{"formula": "ordered InSe0.5S0.5", "sg": "P2/m, no. 10", "xc": "HSE", "lowest optical phonon at the zone centre (negative if imaginary) [cm⁻¹]": 38.59}
{"formula": "Cd2SnSiBi4", "sg": "I-4", "xc": "DFT-LDA", "volume [Å³ per atom]": 33.9}
{"formula": "C19H12ClN3O", "sg": "P-1, no. 2", "xc": "HSE", "calculated least direct gap [eV]": 3.06, "calculated band gap with spin-orbit coupling [eV]": 2.78}
{"formula": "Cs4CaCl6", "sg": "R-3c, no. 167", "xc": "r2SCAN+rVV10", "hole mass (in the ab plane) [m_e]": 15, "hole mass (along c) [m_e]": 22}
{"formula": "IrP2", "sg": "P21/c", "xc": "HSE06 + spin-orbit coupling", "undoped Seebeck coefficient (600 K) [μV/K]": 420, "undoped Seebeck coefficient (900 K) [μV/K]": 322}
{"formula": "dilithium naphthalenedicarboxylate", "sg": "P21/c, no. 14", "case": "vacant H site (Vac_H), 4e (0.5, 0.05, 0.17)", "xc": "r2SCAN+rVV10 with HSE06 band edges", "remark": "further charges may be stable", "unpaired electrons (charge +1)": 0.00, "unpaired electrons (charge 0)": 1}
{"formula": "TlIn2VCl6", "sg": "P21/c", "xc": "r2SCAN+U+rVV10", "field gradient Vzz (Tl) [×10²¹ V/m²]": -6.99, "field gradient's asymmetry (Tl)": 0.79, "field gradient Vzz (In) [×10²¹ V/m²]": 2.99, "field gradient's asymmetry (In)": 0.37, "quadrupole coupling size (In) [MHz]": 55.7, "highest NQR line (In) [MHz]": 9.19}
{"formula": "CaLaPd4Si4", "sg": "P4/mmm, no. 123", "xc": "r²SCAN", "mean Bader charge (Ca) [e]": 1.43, "mean Bader charge (La) [e]": 1.58, "mean Bader charge (Pd) [e]": -0.78, "mean Bader charge (Si) [e]": 0.03}
{"formula": "AgInZrSe3", "sg": "P21/m, no. 11", "xc": "r²SCAN", "density [g/cm³]": 5.949, "mean distance to the nearest neighbour [Å]": 2.745, "lattice constant a [Å]": 8.604, "lattice constant b [Å]": 3.943, "lattice constant c [Å]": 9.495, "β of the conventional cell [°]": 107.3}
{"formula": "Ca5YZn6", "sg": "Cmmm", "xc": "r²SCAN", "superconducting gap [meV]": 0.067, "London penetration depth [nm]": 50, "coherence length [nm]": 1300, "Sommerfeld coefficient with phonon enhancement [mJ/(K² mol of formula units)]": 25, "states of both spins at Fermi level [per eV per atom]": 0.60, "plasma energy [eV]": 4.8}
{"formula": "KSmTe2", "sg": "R-3m, no. 166", "xc": "GGA-PBEsol", "lattice constant a [Å]": 4.558, "lattice constant c [Å]": 24.09, "density [g/cm³]": 5.113, "mean distance to the nearest neighbour [Å]": 3.225}
{"formula": "Ce3CI5", "sg": "P-1, no. 2", "case": "(010) facet, top layer I, then I and CeI", "xc": "r²SCAN", "calculated gap at face [eV]": 0.18}
{"formula": "Ba2Co2Ge2C", "sg": "P-1, no. 2", "xc": "r²SCAN", "interband ε2 (0.5 eV)": 29, "interband ε2 (0.75 eV)": 25, "interband ε2 (1 eV)": 23, "interband ε2 (1.25 eV)": 17, "interband ε2 (1.5 eV)": 14, "interband ε2 (2 eV)": 11}
{"formula": "BaIrPb", "sg": "P4/nmm, no. 129", "case": "pressure: 4 GPa", "xc": "r²SCAN", "change in volume [%]": -8.242}
{"formula": "SnGeSe4", "sg": "P-42c", "case": "neutral Ge vacancy, 24-atom cell, from the pure elements", "xc": "SevenNet-0+D3(BJ) (machine-learned potential)", "defect formation energy [eV]": 1.66}
{"formula": "Sr2CaTi3O9", "sg": "Pm, no. 6", "xc": "HSE", "calculated band gap [eV]": 3.71}
{"formula": "Cs3AsSe4", "sg": "Pnma", "xc": "r2SCAN+rVV10", "energy above hull [meV/atom]": 0.0, "cohesive energy [eV/atom]": 3.06, "density [g/cm³]": 4.36}
{"formula": "P4/nmm InBi(001) on Fm-3m TiN(100)", "xc": "r2SCAN+rVV10", "work of separation [J/m²]": 0.638, "shortest distance across [Å]": 3.09, "contact potential [eV]": 1.48}
{"formula": "Pt3In7", "sg": "Im-3m", "xc": "r2SCAN + spin-orbit coupling", "remark": "The undoped crystal's own electrons and holes change the coefficient by 10 μV/K or more up to 10²¹ per cm³ at 300 K, up to 10²¹ at 600 K and up to 10²¹ at 900 K, and the second set's often at heavier doping and lower temperature too. Those values, of which some even have their sign reversed, hang on the overlap, and on giving electrons and holes the same relaxation time. HSE06 gives these bands no gap", "undoped carriers of each sign (300 K) [per cm³]": 2.1e+21, "undoped carriers of each sign (600 K) [per cm³]": 2.1e+21, "undoped carriers of each sign (900 K) [per cm³]": 2.1e+21}
{"formula": "Ti4SnS10", "sg": "C2/m, no. 12", "case": "(001)-plane biaxial strain: +1.2%", "xc": "rev-vdW-DF2", "energy relative to the unstrained cell [meV/atom]": 1.393, "mean in-plane stress, positive in tension [GPa]": 1.107}
{"formula": "V6CoAs", "sg": "Pm-3, no. 200", "xc": "r²SCAN", "site moments (V) [μB]": 0.15, "site moments (Co) [μB]": 1.13}
{"formula": "Np(P2S6)2", "sg": "I41/a", "case": "(110) surface, ending in S over 2 S, S, P, P and S", "xc": "r²SCAN", "tensile surface stress averaged over directions [N/m]": 0.1}
{"formula": "Li4Al3Si3O12Cl", "sg": "P-43n", "case": "at 600 K", "xc": "r²SCAN", "median free path (heat carriers) [nm]": 29, "median speed (heat carriers) [km/s]": 3.5, "median lifetime (heat carriers) [ps]": 7.6}
{"formula": "In2Ga3N3As2", "sg": "R3m, no. 160", "xc": "GGA-PBEsol", "bulk modulus [GPa]": 96}
{"formula": "MgNiAl", "sg": "Imma, no. 74", "xc": "r²SCAN", "interband ε2 (0.5 eV)": 71, "interband ε2 (0.75 eV)": 53, "interband ε2 (1 eV)": 29, "interband ε2 (1.25 eV)": 19, "interband ε2 (1.5 eV)": 18, "interband ε2 (2 eV)": 18}
{"formula": "V5Cr", "sg": "P4/mmm, no. 123", "xc": "GGA-PBEsol", "density of states within about 0.2 eV of the Fermi level [states/eV per atom]": 1.484}
{"formula": "germanium", "case": "Si–In defect pair (Si_Ge–In_Ge)", "xc": "HSE", "binding energy (positive if they attract) (Fermi level at the valence band's top) [eV]": -0.02, "binding energy (positive if they attract) (Fermi level at mid-gap) [eV]": -0.02, "binding energy (positive if they attract) (Fermi level at the conduction band's bottom) [eV]": -0.02, "binding energy (positive if they attract) (between neutral defects) [eV]": -0.02}
{"formula": "Rb2PdH4", "sg": "P42/mnm", "xc": "r²SCAN", "mean electron mass [electron masses]": 1.00}
{"formula": "ScTiFe4", "sg": "F-43m, no. 216", "xc": "BEEF-vdW", "remark": "doubtful", "lowest optical phonon at the zone centre (negative if imaginary) [cm⁻¹]": 179.5}
{"formula": "Zr3Nb2MoN6", "sg": "P3m1", "xc": "GGA-PBEsol", "lowest optical phonon at the zone centre (negative if imaginary) [cm⁻¹]": 50.99, "resistivity from phonons at 300 K (in the basal plane) [μΩ cm]": 83.31, "resistivity from phonons at 300 K (along c) [μΩ cm]": 188.1, "electron-phonon coupling constant λ": 0.825, "electrons' mean free path at 300 K [nm]": 1.802}
{"formula": "NbVNiPt", "sg": "Pmmm, no. 47", "xc": "r²SCAN", "reflectance (450 nm) [%]": 55, "reflectance (550 nm) [%]": 60, "reflectance (633 nm) [%]": 67, "reflectance (650 nm) [%]": 67}
{"formula": "Y4Mg3Rh2", "sg": "P2/m", "xc": "r²SCAN", "permittivity at 633 nm (ε1)": -5.5, "permittivity at 633 nm (ε2)": 16}